First-principles data

Ag2 S4 Si1 Sr1 (space group I222, No. 23) / PET-MAD-S 1.6+D3(BJ) (machine-learned potential) / unit-cell volume (16 atoms): 341.9 Å³
VHfSiN (space group R3m) / DFT-PBEsol / unit-cell volume (hexagonal axes, 12 atoms): 155.3 Å³